Compound; Symmetry; Theory; Mean atomic volume [Å3/atom]
BaMgLi₂V₂O₈; P-3, trigonal; LDA; 11.5